DFT results

the NiB(110) (Cmcm)/TiO$_2$(101) (I4$_1$/amd) interface was studied in r²SCAN+rVV10, where its shortest film–substrate distance equals 1.87 Å and its interfacial dipole shift equals -0.62 eV.
Within r²SCAN, the 99Ru Mössbauer spectrum of MnRu3Ga2 in Cmmm is found to have a ⟨δ⟩ relative to Ru metal of -0.43 mm/s.
Within r²SCAN, Sc$_6$Ga$_2$Sn in No. 71 is found to have a magnetic moment of 0.2 Bohr magnetons per atom.
Within vdW-DF-cx, NiNb in No. 11 (remark: without LO-TO splitting) is found to have a highest phonon wavenumber at q = 0 (without LO–TO splitting) of 267 1/cm.
Within r²SCAN+rVV10, In2GaF5 in I4mm (-1% uniaxial strain along [110]) is found to have a mean transverse strain ε$_{trans}$ of 0.423 %.
Within r²SCAN, Cd2Sb2O7 in Fd-3m is found to have an average Bader charge of Cd of 1.35 e, an average Bader charge of Sb of 3.15 e and an average Bader charge of O of -1.29 e.
Mo$_2$Sb$_2$O$_{11}$ in No. 166 was studied in r²SCAN+rVV10, where its effective mass of electrons equals 1.00 mₑ.
Nb$_2$V$_3$Pt in No. 194 was studied in r²SCAN, where its average Bader volume per Nb atom equals 15.9 Å3, its average Bader volume per V atom equals 12.5 Å3 and its average Bader volume per Pt atom equals 22.3 Å3.
Within HSE, Na$_2$Pb$_3$PaSe$_6$ in No. 12 is found to have a theoretical min. direct gap of 2.24 eV.
Sr$_{11}$Os$_4$O$_{24}$ in No. 88 was studied in r²SCAN, where its average Bader charge of Sr equals 1.63 e, its average Bader charge of Os equals 2.64 e and its average Bader charge of O equals -1.19 e.
Ti$_3$TaC$_4$ (1 1 0) in No. 221 (terminated by a half layer of Ti$_2$C$_2$ over TiTaC$_2$) was studied in r²SCAN, where its out-of-plane displacement of outer titanium atoms (positive away from the slab centre) equals -0.23 Å and its out-of-plane displacement of outer carbon atoms (positive away from the slab centre) equals -0.13 Å.
Within r²SCAN, Am$_6$Mg$_7$H$_{26}$ in No. 12 is found to have a theoretical min. direct gap of 0.31 eV and a theoretical band-gap energy (incl. SOC) of 0.13 eV.
Interstitial H (H$_{i}$) in ordered BeSn$_{0.5}$Ge$_{0.5}$As$_2$ in No. 82 was studied in r²SCAN with HSE06 band edges, where its zero-phonon line for electron capture in charge state 0 equals 0.88 eV, its reorganization energy for electron capture by the q = 0 defect equals 0.29 eV, its average phonon energy ⟨ħω⟩ for electron trapping at a defect of charge 0 equals 84 meV, its classical energy barrier to non-radiative electron capture by the defect in charge state 0 equals 0.29 eV, its vertical emission energy for radiative electron capture by the 0 state equals 0.58 eV and its FWHM at 300 K of the luminescence from electron capture by a centre of charge 0 equals 0.38 eV.
Mg$_2$Au$_3$Zn (0 0 1) in No. 123 (terminated by a half layer of Zn over Au) was studied in r²SCAN, where its γ$_{surf}$ equals 1.1 J/m².
Within r²SCAN+rVV10, YScBr3 in C2/m is found to have an energy above the hull (EAH) of 22 meV/atom, an atomisation energy per atom of 4.29 eV per atom and a theoretical density of 4.37 g/cm³.
C$_6$H$_{20}$I$_4$N$_2$O$_2$Pb in No. 14 was studied in r²SCAN+rVV10, where its elastic constant C$_{11}$ equals 25.9 GPa, its elastic constant C$_{12}$ equals 10.7 GPa, its elastic constant C$_{13}$ equals 10.7 GPa, its elastic constant C$_{22}$ equals 32.0 GPa, its elastic constant C$_{23}$ equals 15.3 GPa and its elastic constant C$_{33}$ equals 24.7 GPa.